Computed values

| crystal | symmetry | functional | optical dielectric constant (real part, 633 nm) | imaginary permittivity ε″ at 633 nm |
|---|---|---|---|---|
| tetragonal Y4RhIn3 | No. 123 | DFT (r2SCAN) | 1.5 | 16 |
| orthorhombic YPdAg | No. 63 | DFT (r2SCAN) | -6.3 | 9.5 |
| monoclinic Pd2Pt2Au3 | No. 12 | DFT (r2SCAN) | -13 | 19 |
| Mg2PtCu3 | R-3m | DFT (r2SCAN) | -14 | 12 |
| cubic Cu4AgAu | No. 216 | DFT (r2SCAN) | -8.5 | 15 |
| orthorhombic YSc2Ru | No. 71 | DFT (r2SCAN) | 2.1 | 14 |
| V2CrPd | P4/mmm | DFT (r2SCAN) | 4.9 | 22 |
| orthorhombic Rh5GaSn2 | No. 55 | DFT (r2SCAN) | -5.2 | 27 |
| A-site-ordered perovskite AgCu3V4O12 | - | DFT (r2SCAN) | 4.8 | 8.7 |
| orthorhombic AgGe2TeSe2 | No. 36 | r2SCAN+rVV10 | 8.1 | 2.0 |
| monoclinic BaMg3Zn2 | No. 12 | DFT (r2SCAN) | -11 | 17 |
| hexagonal MgAg2Ga6 | No. 191 | DFT (r2SCAN) | -40 | 17 |
| Th3P4-type Nd3Se4 | - | r2SCAN+rVV10 | 5.3 | 2.8 |
| tetragonal FeNiAs | No. 129 | DFT (r2SCAN) | 0.65 | 21 |
| VNiIr2 | P4/mmm | DFT (r2SCAN) | -4.4 | 54 |
| monoclinic WN (tungsten mononitride) | No. 8 | DFT (r2SCAN) | 14 | 13 |
| trigonal NiTeS | No. 156 | r2SCAN+rVV10 | -9.6 | 29 |
| tetragonal Pt4Zn | No. 87 | DFT (r2SCAN) | -11 | 39 |
| ZrNiSi | Pnma | DFT (r2SCAN) | 4.0 | 22 |
| orthorhombic La5ScAg6 | No. 71 | DFT (r2SCAN) | -3.9 | 11 |
| Dy2Ni2In | Cmmm | DFT (r2SCAN) | -6.1 | 16 |
| La2Ni2Ga | C2/c | DFT (r2SCAN) | -0.59 | 22 |
| D022 hafnium trialuminide | - | DFT (r2SCAN) | 16 | 21 |
| trigonal LaYPd2As2 | No. 164 | DFT (r2SCAN) | 8.5 | 23 |
| tetragonal MgCuSi | No. 129 | DFT (r2SCAN) | -1.2 | 5.9 |
| tetragonal LaY2MgO | No. 123 | DFT (r2SCAN) | 0.36 | 21 |
| LiTi3S6 | P-3m1 | r2SCAN+rVV10 | 8.5 | 15 |
| tetragonal TaPd9Al2 | No. 123 | DFT (r2SCAN) | 2.9 | 37 |
| tetragonal Sr2RhCu3Ge4 | No. 115 | DFT (r2SCAN) | -9.2 | 11 |
| orthorhombic Ac2AgAu3 | No. 25 | DFT (r2SCAN) | -14 | 10 |
| monoclinic Na2ZrSnSe4 | No. 10 | r2SCAN+rVV10 | 1.2 | 6.9 |
| monoclinic Ta2Nb5W5 | No. 12 | DFT (r2SCAN) | -1.9 | 23 |